Simulation summary

TaNbMn (Ima2, #46) by r2SCAN => average distance from Ta to its 15 nearest neighbors 3.018 angstrom